Task: estimate the r²SCAN result for CaAgSn [P6̄m2, No. 187].
Answer: formation energy -0.56 eV/atom